{"compound": "IrRu5", "space_group": "P-62m", "method": "DFT-r2SCAN", "C11 [GPa]": 624, "C12 [GPa]": 204, "C13 [GPa]": 194, "C33 [GPa]": 701, "C44 [GPa]": 189}
{"compound": "In3Zr2Mg3", "space_group": "Pmmm", "method": "DFT-r2SCAN", "E_f [eV/atom]": -0.34}